DFT results

When F incorporated on the O sublattice in NbO(AsO4) (#85) (Wyckoff position 2c at (0.25, 0.25, 0.73)) is calculated with r2SCAN with HSE06 band edges (remark: further charges may be stable), the number of singly occupied orbitals in the +1 charge state is 0.00 and the number of singly occupied orbitals in the 0 charge state is 1.
We ran r2SCAN with HSE06 band edges on Fe incorporated on the Cu sublattice in La3CuGeS7 (#173) and found that its number of singly occupied orbitals in the +2 charge state is 5, its number of singly occupied orbitals in the +1 charge state is 4, its number of singly occupied orbitals in the 0 charge state is 3 and its number of singly occupied orbitals in the -1 charge state is 2.
We ran r2SCAN with HSE06 band edges on Tl vacancy in Tl3BS3 (P21/m) (site 2e at 0.17 0.25 0.02) (remark: further charges may be stable) and found that its number of singly occupied orbitals in the 0 charge state is 1 and its number of singly occupied orbitals in the -1 charge state is 0.00.
We ran r2SCAN with HSE06 band edges on interstitial Al in ScAlO3 perovskite (Pnma) (remark: further charges may be stable) and found that its number of singly occupied orbitals in the +3 charge state is 0.00 and its number of singly occupied orbitals in the +2 charge state is 1.
When Ni incorporated on the Zr sublattice in ordered ZrSe0.5S1.5 (#12) (on the 4i (0.25, 0, 0.12) site) is calculated with r2SCAN+rVV10 with HSE06 band edges (remark: further charges may be stable), the number of singly occupied orbitals in the 0 charge state is 0.00, the number of singly occupied orbitals in the -1 charge state is 1 and the number of singly occupied orbitals in the -2 charge state is 2.
We ran r2SCAN with HSE06 band edges on P on Si's site in Cu2CdSiSeS3 (Cm) and found that its number of singly occupied orbitals in the +1 charge state is 0.00, its number of singly occupied orbitals in the 0 charge state is 1 and its number of singly occupied orbitals in the -1 charge state is 0.00.
When Si vacancy in Zn2GeSiN4 (P21) is calculated with r2SCAN with HSE06 band edges (remark: further charges may be stable), the number of singly occupied orbitals in the +2 charge state is 0.00, the number of singly occupied orbitals in the +1 charge state is 1, the number of singly occupied orbitals in the 0 charge state is 0.00, the number of singly occupied orbitals in the -2 charge state is 2, the number of singly occupied orbitals in the -3 charge state is 1 and the number of singly occupied orbitals in the -4 charge state is 0.00.
We ran r2SCAN+rVV10 with HSE06 band edges on Mn incorporated on the Mg sublattice in SrMg2Sb2 (#164) and found that its number of singly occupied orbitals in the 0 charge state is 5.